Compound	Space group	Case	Functional	Remark	Result	experiment
tetragonal CoNi₉Pt₂	P4/mmm, #123	-	DFT-r2SCAN	-	magnetisation 0.83 T; spin polarisation at Fermi level -74 %	-
Sr2CuO2Br	R-3m	Br vacancy	DFT-HSE06	further charges may be stable	transition level above valence band (+1/0) 2.78 eV; transition level below conduction band (+1/0) 1.40 eV	-
rhombohedral GeSbTe₃	R3m, #160	-	DFT-r2SCAN	-	superconducting gap 0.11 meV; London penetration depth 68 nm; coherence length 680 nm; Sommerfeld coefficient with phonon enhancement 8.7 mJ/(K² mol of formula units); states of both spins at Fermi level 0.48 per eV per atom; plasma energy 3.6 eV	-
cubic Ge₃O₈Zn₂	P4₃32, #212	electron transport	HSE06 + spin-orbit coupling	-	Seebeck coefficient at 900 K (doping 1e+18 per cm³) -483 μV/K; Seebeck coefficient at 900 K (doping 1e+19 per cm³) -288 μV/K; Seebeck coefficient at 900 K (doping 1e+20 per cm³) -118 μV/K	-
monoclinic NSnTe	P2₁/c, #14	-	DFT-HSE06	-	theoretical least direct gap 0.92 eV; theoretical band gap with spin-orbit coupling 0.77 eV; theoretical least direct gap with spin-orbit coupling 0.77 eV	-
TbBi	Fm-3m	electrons	DFT-HSE06	-	highest power factor over relaxation time (300 K) 0.98 ×10¹⁰ W/(m K² s); highest power factor over relaxation time (600 K) 3.8 ×10¹⁰ W/(m K² s); highest power factor over relaxation time (900 K) 8.5 ×10¹⁰ W/(m K² s)	-
La4MgIr	F-43m	La and Mg on each other's sites, charge: 0	DFT-r2SCAN	-	energy to exchange two nearby atoms 0.79 eV	-
orthorhombic LaMg₆Sr₅	Immm, #71	-	DFT-r2SCAN	-	wavelength (dip in reflectance) 480 nm; reflectance (dip in reflectance) 50 %	-
CsAl(SO4)2	P-3m1	-	DFT-r2SCAN	-	hole mass (in the ab plane) 2.9 m_e; hole mass (along c) 15 m_e	-
triclinic Bi₂O₃	P1, #1	-	r2SCAN shifted to the HSE06 gap + spin-orbit coupling	-	refractive index at long wavelengths 2.47; electronic permittivity 6.08; refractive index at 589 nm 2.68; birefringence at long wavelengths 0.098; birefringence at 589 nm 0.165; onset of direct absorption at 1 per μm 2.45 eV	Bi2O3 (α (bismite), P21/c): refractive index 2.42 (at 589 nm)
monoclinic MgRh₂	Cm, #8	-	DFT-r2SCAN	-	resistivity times mean free path along worst axis 17.4 ×10⁻¹⁶ Ω m²	-
rock-salt MgS	Fm3̄m, #225	substitutional Li on the Mg site (LiMg)	DD-RSH-CAM	further charges may be stable	transition level above valence band (0/-1) 0.51 eV; transition level below conduction band (0/-1) 3.95 eV	-
cubic ordered CdS₀.₂₅Se₀.₇₅	P4̄3m, #215	-	PBEsol0	-	theoretical band gap 2.08 eV	-
B8 AlP	-	temperature: 300	PET-OMAD, anharmonic (SCPH), on a structure that the potential relaxed and DFT didn't	-	lowest static frequency in the superlattice at 300 K by SCPH in a learned potential 45 cm⁻¹; static frequency of the softest mode that doubles the cell at 300 K by SCPH in a learned potential 97 cm⁻¹; anharmonicity σ, with zero-point motion, at 300 K by SCPH in a learned potential 0.28; vibrational free energy at 300 K by SCPH in a learned potential 12.2 meV per atom; temperature from which it is stable by SCPH in a learned potential 0.0 K; anharmonicity σ, without zero-point motion, at 300 K by SCPH in a learned potential 0.27	-
WPd4Pt	P2/m	-	DFT-r2SCAN	-	colour CIELAB (L*) 86; colour CIELAB (a*) 1; colour CIELAB (b*) 1; colour CIELAB (C*) 1	-
zircon-type BiO₄V	-	-	DFT-r2SCAN	-	mean electron mass 1.40 m_e	-
C substituting for Si at the Si(110)/SiO₂ interface (graded model)	-	1.59×10¹⁴ per cm²	DFT-HSE06	energies inside the oxide are probably several eV too high; an idealized interface; this method failed its lab check	energy relative to the main interface site (in place of Si, in the interior of Si) 0.45 eV; energy relative to the main interface site (in place of Si, in the second atomic layer of Si) 0.00 eV; energy relative to the main interface site (in place of Si, in the interior of SiO2) 5.25 eV	-
monoclinic O₉Ta₃Y	P2₁/m, #11	-	DFT-r2SCAN	-	elastic constant (C46) -4.6 GPa	-
triclinic B₂FeLi₃O₆	P1̄, #2	-	r2SCAN+U	-	energy above hull 30 meV/atom; density 2.73 g/cm³	-
monoclinic C₇H₃Br₂N	C2/m, #12	-	r2SCAN + spin-orbit coupling	-	valence spin splitting 0.00 meV; valence spin splitting coefficient α 0.00 eV Å; conduction spin splitting 0.00 meV; conduction spin splitting coefficient α 0.00 eV Å	-
gamma-AlTi	P4/mmm, #123	-	DFT-r2SCAN	the magnetic order is undecided	net moment 0.00 μB/atom	-
rhombohedral NaYZn₁₇	R3m, #160	-	DFT-r2SCAN	-	density 6.88 g/cm³; energy above competing phases 23 meV/atom; cohesive energy 1.76 eV/atom; states at Fermi level 0.27 per eV per atom	-
P2₁/c La₂SiO₅(101̄) grown on I4̄2d CuBSe₂(110)	-	-	r2SCAN+rVV10 with HSE06 band edges	-	valence offset (film less substrate) -2.58 eV; conduction offset (film less substrate) 1.32 eV	-
tetragonal Si₃Ta₄V	I4/mcm, #140	-	DFT-r2SCAN	-	colour CIELAB (L*) 79; colour CIELAB (a*) 2; colour CIELAB (b*) 2; colour CIELAB (C*) 3	-